Computed values

* SnZnLa₂S₅ (space group Cmc2₁), free carriers (electrons): HSE06+SOC (PF/τ)_max (300 K) 4.5 ×10¹⁰ W/(m K² s), (PF/τ)_max (600 K) 12 ×10¹⁰ W/(m K² s), (PF/τ)_max (900 K) 18 ×10¹⁰ W/(m K² s)
* HgBiKBr₆ (space group P312): r2SCAN+rVV10 average net Bader charge per K atom 0.85 e, average net Bader charge per Bi atom 1.54 e, average net Bader charge per Hg atom 0.80 e, average net Bader charge per Br atom -0.53 e
* BiAcCs₂Se₄ (space group P2/m): r2SCAN+rVV10 V/N 35.9 Å³/atom
* CsAsF6 (space group R-3): r2SCAN (remark: without LO-TO splitting) ω_max(Γ) 674 1/cm